| crystal | symmetry | functional | remark | result |
|---|---|---|---|---|
| Ga2InAs2Sb | I-4m2 | DFT-PBEsol | - | conventional cell volume 317.6 Å³; number of atoms in the cell 12 |
| CrMn2AlB4 | Pmmm | DFT-PBEsol | - | volume of the conventional unit cell 66.15 Å³; number of formula units Z 1; volume per atom 8.268 Å³ |
| Fe2CoPd3Ni2 | R3m | EAM (force field) | - | cell volume (hexagonal axes, Z = 3) 307.1 Å³; volume per atom 12.80 Å³ |
| Cs3CePa3Se8 | R-3m | r2SCAN+rVV10 | - | unit cell volume (hexagonal axes, 45 atoms) 1580 Å³ |
| Na2Cd2SSe2 | C2/m | optB88-vdW | - | cell volume 379.5 Å³; number of atoms in the cell 14; volume per atom 27.11 Å³ |
| RhCo2 | Immm | DFT-PBE | - | unit cell volume (Z = 2) 73.32 Å³; volume per atom 12.22 Å³ |
| Cs2AuScCl6 | P-3m1 | PBE+U | - | cell volume V 317.0 Å³; number of atoms in the cell 10 |
| TaMo3C2N2 | P-6m2 | r2SCAN+SOC | - | conventional cell volume (Z = 1) 83.21 Å³ |
| V3In | Pm-3n | DFT-HSE06 | - | volume of the conventional unit cell 121.0 Å³; number of formula units Z 2; volume per atom 15.12 Å³ |
| Sc3RhO6 | Ia-3 | r2SCAN+rVV10 | - | volume of the conventional unit cell (80 atoms) 922.4 Å³ |
| VCuSn2 | P4/mmm | N12 | not the ground state; doubtful | conventional cell volume 69.44 Å³; number of formula units Z 1 |
| ZrVS2 | Pmma | SevenNet-l3i5 (machine-learned potential) | - | cell volume V (8 atoms) 126.4 Å³; volume per atom 15.80 Å³ |
| Co4Ag4CuRu3 | Cm | MACE-MPA-0 (machine-learned potential) | - | volume of the unit cell (Z = 2) 342.7 Å³ |
| palladium metaarsenate | P-31m | DFT-PBEsol | - | cell volume 95.84 Å³; number of atoms in the cell 9; volume per atom 10.65 Å³ |
| Ge3P4 | P31c | DFT-PBEsol | - | cell volume 595.4 Å³; number of atoms in the cell 28; volume per atom 21.27 Å³ |
| PuRu3B2 | P6/mmm | DFT-PBEsol | - | unit-cell volume 76.25 Å³; number of atoms in the cell 6 |